First-principles data

According to PET-MAD-S 1.6 (machine-learned potential), PdCu4Au2 [P-4m2, No. 115] has a V/N of 14.7 A^3/atom. According to TASK, MgGeS3 [C2/c, No. 15] has a conduction-band effective mass of 0.73 m0. According to r2SCAN meta-GGA, Mg2ZrAl [P4/mmm, No. 123] has a smallest magnesium–magnesium separation d_min of 2.97 Å and a Zr–Al nearest-neighbor distance of 2.97 Å. According to r2SCAN meta-GGA, Sr6Pt2Ag [P-31m, No. 162] has an absorption cross section per unit volume of a small sphere in water from 400 to 700 nm of 47 μm²/μm³ and an absorption cross section per unit volume of a small sphere in water from 700 to 1350 nm of 7.3 μm²/μm³. According to r2SCAN+rVV10, SrPdAgSb2 [I-4m2, No. 119] has an abs(C_Q) for Pd of 14.8 MHz, a highest NQR transition frequency for Pd of 4.45 MHz, an electric field gradient (EFG) V_zz at silver nuclei of -1.49 ×10²¹ V/m², a η of the EFG at Ag of 0.00, an electric field gradient (EFG) V_zz at antimony nuclei of 22.6 ×10²¹ V/m² and a η of the EFG at Sb of 0.03. According to r2SCAN+rVV10, Reuss's bound at 300 K, Mg2ZnS3 [Cc, No. 9] has a r2SCAN+rVV10 bulk modulus (Reuss average) at 300 K of 65.2 GPa. According to r2SCAN+rVV10, Y3BBi [Cmmm, No. 65] has an electric field gradient (EFG) V_zz at boron nuclei of -0.15 ×10²¹ V/m², a η of the EFG at B of 0.05, an abs(C_Q) for B of 0.149 MHz, a highest NQR transition frequency for B of 0.075 MHz, an electric field gradient (EFG) V_zz at bismuth nuclei of 6.51 ×10²¹ V/m² and a η of the EFG at Bi of 0.20. At the r2SCAN+U+rVV10 level, TlTi2Br6 [C2/m, No. 12] shows a Ti–Br nearest-neighbor distance of 2.61 Å and a Tl–Br nearest-neighbor distance of 3.23 Å.